First-principles data

Crystal & Symmetry & Case & Theory & Result \\
\hline
AsLa$_{4}$Sb$_{2}$Te & No. 10 & - & r²SCAN+rVV10 & La 5d partial density of states at the Fermi level per eV per La atom 0.41; La 4f partial density of states at the Fermi level per eV per La atom 0.062; Sb 5s partial density of states at the Fermi level per eV per Sb atom 0.001; Sb 5p partial density of states at the Fermi level per eV per Sb atom 0.073; As 4s partial density of states at the Fermi level per eV per As atom 0.001; As 4p partial density of states at the Fermi level per eV per As atom 0.061 \\
Y4AsP2 & P21/m & Ta substituting for Y (next to 4 P), 1 in 16 & TASK & density of states N(E) averaged over approximately E$_{F}$ ± 0.4 eV 0.481 states/eV per atom \\
AgScSrTe$_{3}$ & No. 11 & - & HSE06+SOC & S$_{undoped}$(600 K) with DOS scattering 74 μV/K; S$_{undoped}$(900 K) with DOS scattering -48 μV/K \\
C$_{22}$H$_{34}$N$_{2}$Ni$_{2}$O$_{20}$ & No. 2 & - & r²SCAN+rVV10 & elastic tensor component C$_{45}$ -3.4 GPa; elastic tensor component C$_{46}$ 3.4 GPa; elastic tensor component C$_{56}$ -0.2 GPa \\
NbSe$_{2}$Te$_{2}$Zr & No. 156 & - & HSE06 & density of states N(E) averaged over approximately E$_{F}$ ± 0.2 eV 0.463 states/eV per atom \\
MnSc$_{2}$Se$_{4}$ & No. 12 & at 300 K & r²SCAN & frequency at which the normalised accumulated lattice thermal conductivity for 100 nm crystallites reaches 50% 70 1/cm; frequency at which the normalised accumulated lattice thermal conductivity for 100 nm crystallites reaches 90% 203 1/cm \\
La2Ni3ZnP4 & P-4m2 & - & r²SCAN & interband contribution to ε$_{2}$ at 3 eV 14; interband contribution to ε$_{2}$ at 5 eV 12 \\
BiNi$_{2}$O$_{10}$Sr$_{5}$(103) surface & No. 139 & Ni termination above O and, on the other side, O termination above Sr & r²SCAN & mean direction-averaged surface stress (tensile positive) 0.4 N/m \\